DFT-r2SCAN gives Zr<sub>3</sub>Al<sub>2</sub> (P4/mbm) an EFG tensor eigenvalue V<sub>zz</sub> for Al of 2.05 ×10²¹ V/m², an asymmetry parameter of the electric field gradient at Al of 0.15, an Al quadrupolar coupling constant C<sub>Q</sub> (absolute value) of 7.26 MHz and a highest NQR transition frequency for Al of 2.17 MHz. DFT-r2SCAN gives Hf<sub>4</sub>BN<sub>2</sub> (Cmcm) an EFG tensor eigenvalue V<sub>zz</sub> for B of -0.85 ×10²¹ V/m², an asymmetry parameter of the electric field gradient at B of 0.99, a B quadrupolar coupling constant C<sub>Q</sub> (absolute value) of 0.838 MHz, a highest NQR transition frequency for B of 0.482 MHz, an EFG tensor eigenvalue V<sub>zz</sub> for N of -1.01 ×10²¹ V/m² and an asymmetry parameter of the electric field gradient at N of 0.36. DFT-r2SCAN gives Ti<sub>3</sub>AgC (Pm-3m) an EFG tensor eigenvalue V<sub>zz</sub> for Ti of -11.6 ×10²¹ V/m², an asymmetry parameter of the electric field gradient at Ti of 0.00, a Ti quadrupolar coupling constant C<sub>Q</sub> (absolute value) of 69.3 MHz, a highest NQR transition frequency for Ti of 14.8 MHz, an EFG tensor eigenvalue V<sub>zz</sub> for Ag of 0.00 ×10²¹ V/m² and an EFG tensor eigenvalue V<sub>zz</sub> for C of 0.00 ×10²¹ V/m². DFT-r2SCAN gives La<sub>4</sub>AgSn<sub>8</sub> (Pmm2) an EFG tensor eigenvalue V<sub>zz</sub> for Ag of 0.85 ×10²¹ V/m² and an asymmetry parameter of the electric field gradient at Ag of 0.08. DFT-r2SCAN predicts that Fe<sub>6</sub>RhPt (P4/mmm) has an EFG tensor eigenvalue V<sub>zz</sub> for Rh of 2.50 ×10²¹ V/m² and an asymmetry parameter of the electric field gradient at Rh of 0.00. DFT-r2SCAN predicts that Au4GeBi2 (P21/m) has an EFG tensor eigenvalue V<sub>zz</sub> for Ge of -1.73 ×10²¹ V/m², an asymmetry parameter of the electric field gradient at Ge of 0.86, a Ge quadrupolar coupling constant C<sub>Q</sub> (absolute value) of 8.18 MHz and a highest NQR transition frequency for Ge of 1.28 MHz. DFT-r2SCAN gives LaPuCd<sub>2</sub>Sb<sub>2</sub>O<sub>2</sub> (P4mm) an EFG tensor eigenvalue V<sub>zz</sub> for La of 13.0 ×10²¹ V/m², an asymmetry parameter of the electric field gradient at La of 0.00, a La quadrupolar coupling constant C<sub>Q</sub> (absolute value) of 64.7 MHz, a highest NQR transition frequency for La of 13.9 MHz, an EFG tensor eigenvalue V<sub>zz</sub> for Cd of 2.60 ×10²¹ V/m² and an asymmetry parameter of the electric field gradient at Cd of 0.61. DFT-r2SCAN predicts that AgVWO<sub>6</sub> (P-31c) has an EFG tensor eigenvalue V<sub>zz</sub> for W of 2.70 ×10²¹ V/m², an asymmetry parameter of the electric field gradient at W of 0.00, an EFG tensor eigenvalue V<sub>zz</sub> for O of 2.66 ×10²¹ V/m², an asymmetry parameter of the electric field gradient at O of 0.60, an O quadrupolar coupling constant C<sub>Q</sub> (absolute value) of 1.65 MHz and a highest NQR transition frequency for O of 0.465 MHz. DFT-r2SCAN gives La<sub>11</sub>Ni<sub>4</sub>Zn<sub>9</sub> (Cmmm) an EFG tensor eigenvalue V<sub>zz</sub> for Ni of 6.53 ×10²¹ V/m², an asymmetry parameter of the electric field gradient at Ni of 0.77, a Ni quadrupolar coupling constant C<sub>Q</sub> (absolute value) of 25.6 MHz and a highest NQR transition frequency for Ni of 14.0 MHz. DFT-r2SCAN gives Au<sub>5</sub>AlSn<sub>2</sub> (C2/m) an EFG tensor eigenvalue V<sub>zz</sub> for Al of 5.53 ×10²¹ V/m², an asymmetry parameter of the electric field gradient at Al of 0.11, an Al quadrupolar coupling constant C<sub>Q</sub> (absolute value) of 19.6 MHz, a highest NQR transition frequency for Al of 5.87 MHz, an EFG tensor eigenvalue V<sub>zz</sub> for Sn of -7.88 ×10²¹ V/m² and an asymmetry parameter of the electric field gradient at Sn of 0.81. DFT-r2SCAN predicts that Li3RaAs2 (C2/m) has an EFG tensor eigenvalue V<sub>zz</sub> for Ra of -8.44 ×10²¹ V/m² and an asymmetry parameter of the electric field gradient at Ra of 0.78. r2SCAN+rVV10 predicts that Pr<sub>3</sub>MnBi<sub>5</sub> (P6<sub>3</sub>/mcm) has an EFG tensor eigenvalue V<sub>zz</sub> for Mn of 0.38 ×10²¹ V/m², an asymmetry parameter of the electric field gradient at Mn of 0.00, a Mn quadrupolar coupling constant C<sub>Q</sub> (absolute value) of 3.05 MHz and a highest NQR transition frequency for Mn of 0.916 MHz. r2SCAN+rVV10 gives C<sub>8</sub>H<sub>6</sub>BrN<sub>3</sub>O<sub>2</sub> (P-1) an EFG tensor eigenvalue V<sub>zz</sub> for Br of 77.2 ×10²¹ V/m², an asymmetry parameter of the electric field gradient at Br of 0.05, a Br quadrupolar coupling constant C<sub>Q</sub> (absolute value) of 576 MHz and a highest NQR transition frequency for Br of 288 MHz. r2SCAN+U predicts that Ca<sub>4</sub>Al<sub>3</sub>CrSiBO<sub>14</sub> (P1) has an EFG tensor eigenvalue V<sub>zz</sub> for B of -1.10 ×10²¹ V/m², an asymmetry parameter of the electric field gradient at B of 0.77, a B quadrupolar coupling constant C<sub>Q</sub> (absolute value) of 1.08 MHz and a highest NQR transition frequency for B of 0.589 MHz. DFT-r2SCAN gives Cu<sub>4</sub>AgBi (F-43m) an EFG tensor eigenvalue V<sub>zz</sub> for Cu of -5.29 ×10²¹ V/m², an asymmetry parameter of the electric field gradient at Cu of 0.00, a Cu quadrupolar coupling constant C<sub>Q</sub> (absolute value) of 28.1 MHz, a highest NQR transition frequency for Cu of 14.1 MHz, an EFG tensor eigenvalue V<sub>zz</sub> for Ag of 0.00 ×10²¹ V/m² and an EFG tensor eigenvalue V<sub>zz</sub> for Bi of 0.00 ×10²¹ V/m². DFT-r2SCAN predicts that Ba<sub>3</sub>LaAg<sub>4</sub> (Pm) has an EFG tensor eigenvalue V<sub>zz</sub> for La of 7.87 ×10²¹ V/m², an asymmetry parameter of the electric field gradient at La of 0.24, a La quadrupolar coupling constant C<sub>Q</sub> (absolute value) of 39.2 MHz and a highest NQR transition frequency for La of 8.35 MHz. DFT-r2SCAN gives SrNiAgGe (P4/nmm) an EFG tensor eigenvalue V<sub>zz</sub> for Sr of -3.97 ×10²¹ V/m², an asymmetry parameter of the electric field gradient at Sr of 0.00, a Sr quadrupolar coupling constant C<sub>Q</sub> (absolute value) of 29.3 MHz, a highest NQR transition frequency for Sr of 4.88 MHz, an EFG tensor eigenvalue V<sub>zz</sub> for Ag of 11.9 ×10²¹ V/m² and an asymmetry parameter of the electric field gradient at Ag of 0.00. DFT-r2SCAN gives YSc<sub>2</sub>Rh (Cmcm) an EFG tensor eigenvalue V<sub>zz</sub> for Rh of -8.24 ×10²¹ V/m² and an asymmetry parameter of the electric field gradient at Rh of 0.94. r2SCAN+rVV10 gives C26H8F2N4S4 (P-1) an EFG tensor eigenvalue V<sub>zz</sub> for F of 27.5 ×10²¹ V/m² and an asymmetry parameter of the electric field gradient at F of 0.19. DFT-r2SCAN predicts that Zr<sub>2</sub>Pt<sub>9</sub>Ge (P4/mmm) has an EFG tensor eigenvalue V<sub>zz</sub> for Zr of 0.26 ×10²¹ V/m², an asymmetry parameter of the electric field gradient at Zr of 0.00, a Zr quadrupolar coupling constant C<sub>Q</sub> (absolute value) of 1.11 MHz, a highest NQR transition frequency for Zr of 0.332 MHz, an EFG tensor eigenvalue V<sub>zz</sub> for Ge of -0.04 ×10²¹ V/m² and an asymmetry parameter of the electric field gradient at Ge of 0.00. DFT-r2SCAN gives Pd<sub>5</sub>Zn<sub>2</sub>Al (Pbam) an EFG tensor eigenvalue V<sub>zz</sub> for Zn of 1.43 ×10²¹ V/m², an asymmetry parameter of the electric field gradient at Zn of 0.50, a Zn quadrupolar coupling constant C<sub>Q</sub> (absolute value) of 4.22 MHz, a highest NQR transition frequency for Zn of 1.21 MHz, an EFG tensor eigenvalue V<sub>zz</sub> for Al of 1.46 ×10²¹ V/m² and an asymmetry parameter of the electric field gradient at Al of 0.65. r2SCAN+U predicts that rhombohedral Cs2RbMo3F12 (R-3m) has an EFG tensor eigenvalue V<sub>zz</sub> for Cs of -4.74 ×10²¹ V/m², an asymmetry parameter of the electric field gradient at Cs of 0.00, a Cs quadrupolar coupling constant C<sub>Q</sub> (absolute value) of 0.393 MHz, a highest NQR transition frequency for Cs of 0.084 MHz, an EFG tensor eigenvalue V<sub>zz</sub> for Rb of 6.08 ×10²¹ V/m² and an asymmetry parameter of the electric field gradient at Rb of 0.00. DFT-r2SCAN predicts that Y<sub>2</sub>Rh<sub>12</sub>As<sub>7</sub> (P-3) has an EFG tensor eigenvalue V<sub>zz</sub> for Y of 0.14 ×10²¹ V/m² and an asymmetry parameter of the electric field gradient at Y of 0.00. r2SCAN+rVV10 gives RbPbGaSe<sub>3</sub> (Cmcm) an EFG tensor eigenvalue V<sub>zz</sub> for Ga of -8.60 ×10²¹ V/m², an asymmetry parameter of the electric field gradient at Ga of 0.38, a Ga quadrupolar coupling constant C<sub>Q</sub> (absolute value) of 35.6 MHz and a highest NQR transition frequency for Ga of 18.2 MHz. DFT-r2SCAN predicts that K<sub>2</sub>ReO<sub>4</sub> (C2/m) has an EFG tensor eigenvalue V<sub>zz</sub> for Re of 12.1 ×10²¹ V/m², an asymmetry parameter of the electric field gradient at Re of 0.82, a Re quadrupolar coupling constant C<sub>Q</sub> (absolute value) of 566 MHz and a highest NQR transition frequency for Re of 154 MHz. DFT-r2SCAN predicts that SrNi<sub>3</sub>Si<sub>2</sub> (P6<sub>3</sub>/mmc) has an EFG tensor eigenvalue V<sub>zz</sub> for Sr of -5.69 ×10²¹ V/m², an asymmetry parameter of the electric field gradient at Sr of 0.00, a Sr quadrupolar coupling constant C<sub>Q</sub> (absolute value) of 41.9 MHz, a highest NQR transition frequency for Sr of 6.99 MHz, an EFG tensor eigenvalue V<sub>zz</sub> for Si of 1.54 ×10²¹ V/m² and an asymmetry parameter of the electric field gradient at Si of 0.00. DFT-r2SCAN predicts that Zr<sub>3</sub>Cu<sub>4</sub>Ga<sub>4</sub> (Immm) has an EFG tensor eigenvalue V<sub>zz</sub> for Cu of -1.81 ×10²¹ V/m², an asymmetry parameter of the electric field gradient at Cu of 0.09, a Cu quadrupolar coupling constant C<sub>Q</sub> (absolute value) of 9.62 MHz and a highest NQR transition frequency for Cu of 4.82 MHz. DFT-r2SCAN predicts that ScRu2Ge2 (I4/mmm) has an EFG tensor eigenvalue V<sub>zz</sub> for Sc of -4.13 ×10²¹ V/m², an asymmetry parameter of the electric field gradient at Sc of 0.00, a Sc quadrupolar coupling constant C<sub>Q</sub> (absolute value) of 22.0 MHz, a highest NQR transition frequency for Sc of 4.71 MHz, an EFG tensor eigenvalue V<sub>zz</sub> for Ru of 5.50 ×10²¹ V/m² and an asymmetry parameter of the electric field gradient at Ru of 0.00. DFT-r2SCAN gives Mo<sub>4</sub>Fe<sub>3</sub> (P6/mmm) an EFG tensor eigenvalue V<sub>zz</sub> for Fe of 2.01 ×10²¹ V/m² and an asymmetry parameter of the electric field gradient at Fe of 0.13. r2SCAN+rVV10 gives C<sub>7</sub>H<sub>7</sub>NO<sub>2</sub>S (P2<sub>1</sub>/c) an EFG tensor eigenvalue V<sub>zz</sub> for N of -2.41 ×10²¹ V/m², an asymmetry parameter of the electric field gradient at N of 0.43, a N quadrupolar coupling constant C<sub>Q</sub> (absolute value) of 1.19 MHz, a highest NQR transition frequency for N of 1.02 MHz, an EFG tensor eigenvalue V<sub>zz</sub> for S of 16.1 ×10²¹ V/m² and an asymmetry parameter of the electric field gradient at S of 0.46. DFT-r2SCAN predicts that Mn<sub>2</sub>NiGaC (P4/mmm) has an EFG tensor eigenvalue V<sub>zz</sub> for Mn of -10.8 ×10²¹ V/m², an asymmetry parameter of the electric field gradient at Mn of 0.19, a Mn quadrupolar coupling constant C<sub>Q</sub> (absolute value) of 86.5 MHz, a highest NQR transition frequency for Mn of 25.7 MHz, an EFG tensor eigenvalue V<sub>zz</sub> for Ni of 3.01 ×10²¹ V/m² and an asymmetry parameter of the electric field gradient at Ni of 0.00. DFT-r2SCAN predicts that Mg<sub>4</sub>RhAu<sub>3</sub> (P4/mmm) has an EFG tensor eigenvalue V<sub>zz</sub> for Rh of 2.87 ×10²¹ V/m² and an asymmetry parameter of the electric field gradient at Rh of 0.00.